Simulation summary

When K2CaCdBi2 [Ibam] is calculated with r2SCAN shifted to the HSE06 gap with spin–orbit coupling, the refractive index along the a axis at 589 nm is 3.22, the refractive index nb at 589 nm is 3.19 and the refractive index n in the crystallographic c direction at λ = 589 nm is 3.16. We ran PBE0 on Os [P63/mmc] and found that its characteristic Debye temperature Θ is 507 K. In the lab, it shows a Debye temperature of 500 K (low-temperature value). We ran r2SCAN+rVV10 shifted to the HSE06 gap on monoclinic Sr4Se3S [P2/c, #13] and found that its direct absorption onset at α = 1 μm⁻¹ is 3.68 eV, its computed absorption onset relative to the band gap is 0.56 eV, its direct absorption onset at α = 10 μm⁻¹ is 3.83 eV, its coefficient of direct absorption for 589 nm light is 0.00 per μm and its ideal solar cell efficiency η (thickness L = 0.5 μm, direct absorption) is 0.6 %. When monoclinic Cs4P2Se9 [C2/c, #15] is calculated with r2SCAN+rVV10, the elastic shear modulus is 7 GPa and the Young's modulus of elasticity is 18 GPa. We ran HISS on a (110)-oriented surface of tetragonal AlAg4 [I4/m, #87] (9.0 Å slab) (remark: doubtful) and found that its density of electronic states g(E) within roughly 0.2 eV on either side of the Fermi level is 0.263 states/eV per atom. When rhombohedral Sn5Ni5NbZr4 [R3m, #160] is calculated with r2SCAN, the resistivity–mean free path product along the worst axis is 137 ×10⁻¹⁶ Ω m². We ran r2SCAN on a (100)-oriented surface of tetragonal Ga5Mn2 [P4/mbm, #127] (Ga-terminated, with Ga and Ga beneath and, on the other side, Mn-terminated, with Ga beneath) and found that its average surface energy of the two slab faces is 1.03 J/m^2 and its average tensile surface stress (τ11 + τ22)/2 is 1.4 N/m. We ran DD-RSH-CAM on Mo on Sr's site in cubic SrTiO3 [Pm-3m] (remark: The perfect crystal gains by a distortion that a defect or a carrier set off in another calculation, so it is probably unstable at 0 K, and these numbers are for the undistorted form) and found that its (2+/3+) triple donor level above the valence band is 2.04 eV and its (2+/3+) triple donor level below the conduction band is 2.22 eV.